RhLaAs (I41md), -2.25% (001) biaxial strain by PBEsol+DMFT → largest screened d-shell local moment in the paramagnetic phase 0.071 μ_B, maximum short-time (τ = 0) d-shell moment 1.176 μ_B, m*/m_band 1.072
defect chalcopyrite zinc gallium telluride (I-4) by r2SCAN+rVV10 → percentage change in lattice constant a for a volume change of 1% 0.36, percent change in lattice parameter c per 1% change in volume 0.28
MoVGe4 (C2/m) by SevenNet-0 (machine-learned potential) → ΔH_f -0.16 eV atom⁻¹
Au4Ti (I4/m) by r²SCAN (remark: The state that began with all its spins parallel has moments of quite other sizes, and lies 13 meV per spin above this order in r2SCAN, which is far less than in the model. So its spins don't follow the model, and none of these values can be relied on) → mean-field transition temperature T_MF 131 K, paramagnetic Curie temperature θ_p -155 K, magnon band width 145 meV
LaCaSi3 (Cmcm) by r²SCAN → absorptive part of the interband relative permittivity at 3 eV 15, absorptive part of the interband relative permittivity at 5 eV 7.4
Zn4KP3 (R-3m), holes in the valence band by HSE06 with spin–orbit coupling → Seebeck coefficient S at T = 600 K and doping concentration 1e+18 cm⁻³ 591 uV/K, Seebeck coefficient S at T = 600 K and doping concentration 1e+19 cm⁻³ 393 uV/K, Seebeck coefficient S at T = 600 K and doping concentration 1e+20 cm⁻³ 202 uV/K, Seebeck coefficient S at T = 600 K and doping concentration 1e+21 cm⁻³ 46 uV/K
amorphous Si0.7Mg0.3O1.03N0.44 on monolayer MoS2 by r²SCAN (remark: a learned potential made the glass; this method failed its lab check) → mass density of the insulator 2.603 g/cc, high-frequency dielectric constant of the insulator 2.742
C12H10O2PbS2 (P21/c) by r2SCAN+rVV10 → shortest H–O bond length 0.98 Å, shortest H–C bond length 1.08 Å, shortest C–O bond length 1.37 Å, C–C nearest-neighbor distance 1.39 Å, shortest C–S bond length 1.77 Å, shortest Pb–S bond length 3.01 Å
Ca2Si5N8 (Cc), holes in the valence band by r2SCAN with spin–orbit coupling → largest ratio of power factor to scattering time at 300 K 10 ×10¹⁰ W/(m K² s), largest ratio of power factor to scattering time at 600 K 14 ×10¹⁰ W/(m K² s), largest ratio of power factor to scattering time at 900 K 16 ×10¹⁰ W/(m K² s)
Hf2Ga5 (P4/mbm), (100) surface, 14.0 Å film by LDA → density of states N(E) averaged over approximately E_F ± 0.2 eV 0.688 states/eV per atom
a-Ge10As17Se73 by r2SCAN+rVV10 (remark: a learned potential made the glass; this method failed its lab check; its conductivities tend to be low) → κ_AF at 300 K 0.143 W/m-K, thermal diffusivity a (T = 300 K) 0.110 mm²/s
zinc-blende indium phosphide, Ga diffusing interstitially, triply positive by r²SCAN → 3D migration energy barrier E_m 1.39 eV
silicon carbide (P63mc) by r²SCAN → effective mass of electrons in the (001) plane 0.35 m0, electron effective mass along the c axis 0.70 m0 [measured: SiC (4H, P63mc): electron mass = 0.42 m_e (in the basal plane, 298 K); SiC (6H, P63mc): electron mass = 2 m_e (along c, M-L direction)]
Cu2BiLaO2S2 (P4mm), F_{O} center by r2SCAN with HSE06 band edges (remark: further charges may be stable) → E(+1/0) - E_VBM 1.42 eV, donor ionization energy (+1/0) 0.00 eV
B3N2P (I-4m2), -1.6% uniaxial strain along [110] by PBEsol on HSE06 bands with spin–orbit coupling → directionally averaged electron mobility at 300 K 537.5 cm2/V·s, electron mobility along the stress direction at 300 K 215.8 cm2/V·s, μ_n (⊥ stress, avg., 300 K) 698.3 cm2/V·s, direction-averaged hole drift mobility at 300 K 167.3 cm2/V·s, mean hole mobility transverse to the applied stress at 300 K 156.1 cm2/V·s
Sn2Cu3Si3P6 (I-43m) by PBEsol → modulus of rigidity 50 GPa, Young's modulus E 126 GPa
Tb5Te6(010) slab (C2/m) by r2SCAN+rVV10 → surface energy 0.54 J/m2
SnAgLaTe3 (P21/m) by r2SCAN with spin–orbit coupling (remark: The undoped crystal's own electrons and holes change the coefficient by 10 μV/K or more up to 10¹⁸ per cm³ at 900 K, and the second set's often at heavier doping and lower temperature too. Those values hang on the gap, and on giving electrons and holes the same relaxation time. r2SCAN usually makes a gap too narrow. HSE06 gives these bands a gap of 1.11 eV) → intrinsic Seebeck coefficient at 600 K 347 uV/K, intrinsic Seebeck coefficient at 900 K 227 uV/K
Ca2MgAl2Si3O12 (P1), electrons by r2SCAN with spin–orbit coupling → largest ratio of power factor to scattering time at 300 K 2.8 ×10¹⁰ W/(m K² s), largest ratio of power factor to scattering time at 600 K 7.7 ×10¹⁰ W/(m K² s), largest ratio of power factor to scattering time at 900 K 14 ×10¹⁰ W/(m K² s)
Rb2MnS2 (Ibam) by r2SCAN+rVV10 → C11 39.9 GPa, C12 22.6 GPa, C13 18.7 GPa, C22 50.2 GPa, C23 10.3 GPa, C33 60.0 GPa
Ag2InGaS4 (I-4) by r²SCAN → first-order pressure coefficient of the electronic gap 32.7 meV/GPa, theoretical hydrostatic deformation potential of the gap (dE_g/dlnV) -2.07 eV, theoretical hydrostatic deformation potential of the lowest direct gap (dE/d ln V) -2.07 eV, B 63.4 GPa
Co4Mn (I4/m) by r²SCAN (remark: elastically unstable) → mass density 8.43 g/cc
Cu3Ti (Pmmn), -3% strain applied along the [010] axis by r2SCAN+D3(BJ)-ATM → volume 12.3 Å^3/atom
Mn2Ge (P63/mmc) by r²SCAN → ρλ along the worst axis 34.4 ×10⁻¹⁶ Ω m²
PtNi7Si8 (P-1), evaluated at temperature T = 300 K by r²SCAN → median mean free path of heat-carrying phonons 59 nm, median heat-carrier speed 3.6 km/s, median relaxation time τ of the heat carriers 15 ps
TiTl2KCl6 (P-1) by r2SCAN+U+rVV10 → distance to the convex hull 15 meV/atom, mass density 4.13 g/cc, formation energy per atom including spin-orbit coupling -1.652 eV atom⁻¹
C4H5BrIN3 (P-1) by PET-MAD-S 1.6+D3(BJ) (machine-learned potential) → shear modulus (VRH average) 5.07 GPa, Hill-averaged Young's modulus 13.53 GPa, Poisson's ratio (Voigt–Reuss–Hill average) 0.334
I8BrCl3 (P1) by r2SCAN+D3(BJ) (remark: without LO-TO splitting) → highest optical phonon frequency at Γ 314 cm-1
La4Ti3O12 (R-3) by r²SCAN → average phonon frequency of the La atoms 125 cm-1, average phonon frequency of the Ti atoms 323 cm-1, average phonon frequency of the O atoms 394 cm-1
amorphous 65.5ZnO·17Ga2O3·17.5ZrO2 by r2SCAN+rVV10 (remark: a learned potential made the glass) → Cahill minimum lattice thermal conductivity at 300 K 0.99 W/m-K, Cahill-Pohl minimum thermal conductivity at high temperature 1.1 W/m-K, longitudinal wave velocity 5.33 km/s, transverse sound velocity 2.68 km/s
wurtzite-derived Zn2PN3 by r²SCAN → frequency of the most intense IR-active phonon 974 cm-1, integrated intensity of the strongest infrared absorption band 1355 km/mol, sum of IR intensities 6197 km/mol, highest polar LO phonon frequency 1095 cm-1
LaAlO3(110) [Pm-3m] contacted by TaO2(110) [P42/mnm] by r2SCAN+rVV10 with HSE06 band edges (remark: this method failed a lab check: a barrier's change between two metals on one substrate) → barrier height Φ_Bn 0.86 eV, barrier height Φ_Bp 4.01 eV